[DFT (r2SCAN)] BaZn2Si2O7 (#63), T = 300 K: lattice thermal conductivity κL of an individual 100 nm crystallite along the a axis = 2.4 W/m·K, b-axis lattice thermal conductivity of a single 100 nm grain = 1.4 W/m·K, phonon thermal conductivity in the c direction inside one 100 nm grain = 2.3 W/m·K